Calculated properties

- Hf3CoPd2Zn3 (P-62m): r2SCAN DOS at the Fermi level 0.30 per eV per atom
- orthorhombic MoFe14Ge (Cmmm): r2SCAN DOS at the Fermi level 0.62 per eV per atom
- orthorhombic LaPd2Au3 (Imm2): r2SCAN DOS at the Fermi level 0.17 per eV per atom
- hexagonal Ta2RhAl3 (P63/mmc): r2SCAN DOS at the Fermi level 0.56 per eV per atom
- MgHf2Zr (P4mm): r2SCAN DOS at the Fermi level 0.95 per eV per atom
- tetragonal Ba7InSb2O2 (I4/mmm): r²SCAN+rVV10 DOS at the Fermi level 0.12 per eV per atom
- tetragonal Mn2CoAl (P4mm): r2SCAN DOS at the Fermi level 0.52 per eV per atom
- monoclinic Tl2Cu2MnTe4 (C2/m): r²SCAN+rVV10 DOS at the Fermi level 0.43 per eV per atom